With r2SCAN+U, we obtain for the NaLaNiWO6 (100) surface in P21/m (terminated by 2 O over O and Na) a sphere-integrated magnetisation of the outermost nickel atoms of 1.59 μB.

Calculations on the (10-14) surface of CoCO3 in R-3c (ending in O over CoCO) with r2SCAN+U yield a sphere-integrated magnetisation of the outermost cobalt atoms of 2.59 μB.

With r2SCAN meta-GGA, we obtain for the (20-21) surface of InRu2O6 in P-3m1 (ending in 4 O over Ru2O2) a sphere-integrated magnetisation of the outermost ruthenium atoms of 0.81 μB.

With r2SCAN meta-GGA, we obtain for the (1-10) facet of BaFe2IrO6(O2) in P-1 (terminated by O over O) a sphere-integrated magnetisation of the outermost iron atoms of 3.43 μB and a sphere-integrated magnetisation of the outermost iridium atoms of 0.60 μB.

Calculations on the CuNbO3F (001) surface in P-1 (terminated by O over F) with r2SCAN meta-GGA yield a sphere-integrated magnetisation of the outermost copper atoms of 0.64 μB.

Calculations on the (10-1) surface of Ca5VO6 in C2/m (ending in Ca5VO6 over Ca5VO6) with r2SCAN+U yield a sphere-integrated magnetisation of the outermost vanadium atoms of 2.22 μB.

Calculations on the (001) surface of Y2MgFeC in P4/mmm (ending in half a plane of MgFe over Y2C) with r2SCAN meta-GGA yield a sphere-integrated magnetisation of the outermost iron atoms of 2.44 μB.

Calculations on the Ba2CuWO6 (101) surface in I4/mmm (terminated by a half-occupied layer of Cu over BaO2) with r2SCAN meta-GGA yield a sphere-integrated magnetisation of the outermost copper atoms of 0.54 μB.

Calculations on the orthorhombic chromium orthovanadate (010) surface in Cmcm (terminated by a half-occupied layer of Cr over 2 O) with r2SCAN+U yield a sphere-integrated magnetisation of the outermost chromium atoms of 2.23 μB.

Calculations on the D03 Fe3Ga (111) surface (terminated by a half-occupied layer of Fe over Fe and Ga) with r2SCAN meta-GGA yield a sphere-integrated magnetisation of the outermost iron atoms of 2.88 μB.